Within r²SCAN+rVV10, HgZn2BeSe4 (mercury zinc beryllium selenide) in I-42m is found to have a volume of the conventional unit cell of 356.6 Å³ and a number of formula units Z of 2.

the Co-Rh-Pt compound Co2RhPt9 in P4/mmm was studied in r2SCAN, where its volume of the conventional unit cell (12 atoms) equals 175.8 Å³.

Mg4SnB2 (magnesium tin boride) in Amm2 was studied in r2SCAN, where its volume of the conventional unit cell (112 atoms) equals 1874 Å³.

Sr4Ag3Ge (strontium silver germanide) in Pmm2 was studied in r2SCAN, where its volume of the conventional unit cell equals 249.8 Å³ and its number of atoms in the cell equals 8.

CuGeOS in P4/nmm was studied in rev-vdW-DF2, where its volume of the conventional unit cell equals 143.3 Å³ and its number of formula units Z equals 2.

Within PBEsol, LiTi2PbO6 in C2/c is found to have a volume of the conventional unit cell (Z = 4) of 543.6 Å³ and a volume per atom of 13.59 Å³.

the V-Cr-W compound V8CrW3 in C2/m was studied in r2SCAN, where its volume of the conventional unit cell (24 atoms) equals 330.5 Å³ and its volume per atom equals 13.77 Å³.

Within MACE-MPA-0 (machine-learned potential), the Mo-Ir compound MoIr3 in Pm-3m is found to have a volume of the conventional unit cell of 58.27 Å³, a number of formula units Z of 1 and a volume per atom of 14.57 Å³.